Task: estimate the SevenNet-l3i5 (machine-learned potential) result for CoO6RuSc2 in C2/m.
Answer: volume of the conventional unit cell 231.7 Å³, number of atoms in the cell 20 and volume per atom 11.59 Å³

Q: What does WC give for IrMgPbSc in F-43m?
A: The unit cell volume (16 atoms) is 292.9 Å³.

Task: estimate the PBEsol result for chalcopyrite MgSb2Si.
Answer: volume of the unit cell 479.9 Å³, number of atoms in the cell 16 and volume per atom 30.00 Å³

Q: What does SOGGA give for SnTi in P6_3/mmc (remark: doubtful: it relaxed to a cell whose proportions differ from the given one's by over 8%)?
A: The conventional cell volume (4 atoms) is 84.42 Å³.

Task: estimate the PBEsol result for Pb6S5Te in C2/m.
Answer: unit cell volume (Z = 2) 647.3 Å³

Q: What does r2SCAN give for Ba3PtSn in Pnma?
A: The conventional cell volume is 840.8 Å³, the number of formula units Z is 4 and the volume per atom is 42.04 Å³.

Task: estimate the HISS result for CoAgTe4 in P2/m.
Answer: unit cell volume 154.6 Å³ and number of atoms in the cell 6

Task: estimate the PBEsol result for B2Ba2S5 in P1.
Answer: cell volume (9 atoms) 247.7 Å³

Q: What does PBE+D3 give for InGa2AlO6 in Cm?
A: The unit cell volume is 228.1 Å³, the number of atoms in the cell is 20 and the volume per atom is 11.40 Å³.

Q: What does PET-MAD-S 1.6 (machine-learned potential) give for HgMgSe2 in P3m1?
A: The volume of the conventional unit cell is 112.3 Å³ and the number of formula units Z is 1.

Task: estimate the r2SCAN result for FeNiVZn in F-43m.
Answer: cell volume 189.6 Å³ and number of atoms in the cell 16

Task: estimate the rev-vdW-DF2 result for bismuth selenide iodide (BiSeI) in P321.
Answer: cell volume V (Z = 14) 1525 Å³ and volume per atom 36.32 Å³